Computed values

## CuCo(PO4)2 (P21/m)
HSE06 hybrid DFT results
calculated least direct gap: 1.37 eV

## Ba2Cu2Ga (R-3m, rhombohedral)
r2SCAN+rVV10 results
absorption of a small sphere in water (400 to 700 nm): 32 μm²/μm³
absorption of a small sphere in water (700 to 1350 nm): 8.0 μm²/μm³

## HfZr3O8 (I-42m, tetragonal), O-site vacancy (V_O), 8i Wyckoff site with reduced coordinates (0.25, 0.25, 0.1)
r2SCAN with HSE06 band edges results
remark: further charges may be stable
emission width at 300 K (hole capture at charge 0): 0.63 eV

## SrDy2S4 (Pnma)
r2SCAN meta-GGA results
mean Bader charge (Sr): 1.56 e
mean Bader charge (Dy): 1.97 e
mean Bader charge (S): -1.38 e

## La2CuAg (Amm2, orthorhombic)
r2SCAN meta-GGA results
mean Bader basin volume (La): 26.9 Å³
mean Bader basin volume (Cu): 25.4 Å³
mean Bader basin volume (Ag): 28.8 Å³

## WNiSi (Pnma)
r2SCAN meta-GGA results
shear modulus: 110 GPa
Young's modulus: 291 GPa

## Sr2Rh4InSn3 (P-4m2)
r2SCAN meta-GGA results
absorption of a small sphere in water (400 to 700 nm): 27 μm²/μm³
absorption of a small sphere in water (700 to 1350 nm): 5.6 μm²/μm³

## Cu2CdGeTeS3 (Cm, monoclinic)
r2SCAN meta-GGA results
bulk modulus: 69 GPa